Computed values

| formula | symmetry | case | method | result |
|---|---|---|---|---|
| ZnCu₂Cd₃O₆ | C2, no. 5 | - | PBEsol | density of states within about 0.4 eV of the Fermi level 0.502 states/eV per atom; spin polarisation near the Fermi level -34.81 %; largest spin moment on one atom 0.509 μB |
| Al₉CoRuW | R3, no. 146 | - | LDA | density of states within about 0.4 eV of the Fermi level 0.395 states/eV per atom; spin polarisation near the Fermi level -30.25 %; largest spin moment on one atom 0.820 μB |
| Ni₃TiGe₂ | P6₃/mmc, no. 194 | Sn atom occupying a Ge lattice site (Sn_Ge), site fraction 1/12 | r2SCAN | density of states within about 0.4 eV of the Fermi level 0.678 states/eV per atom |
| Al₈CoSc₂ | P4/mmm, no. 123 | neutral native Al interstitial (Alᵢ), 33-atom simulation cell | MS1 | density of states within about 0.4 eV of the Fermi level 0.354 states/eV per atom |
| Hf6PdSn | P3 | on the lattice of Ti6PdSn | r2SCAN | density of states within about 0.4 eV of the Fermi level 0.668 states/eV per atom |
| ZrCo3Si2 | P6/mmm | neutral C interstitial, 36-atom cell | SOGGA11 | density of states within about 0.4 eV of the Fermi level 0.643 states/eV per atom |
| Sc₂S | P4/nmm, no. 129 | neutral Sc vacancy (V_Sc) (5-fold site), 24-atom simulation cell | r²SCAN+D3(BJ) | density of states within about 0.4 eV of the Fermi level 0.695 states/eV per atom |
| ZnNiCoSc₃ | I4/mmm, no. 139 | - | N12 | density of states within about 0.4 eV of the Fermi level 0.699 states/eV per atom; energy of mixing from Sc3Co2Zn and Sc3Ni2Zn in the P4/mmm structure 3.398 meV/atom |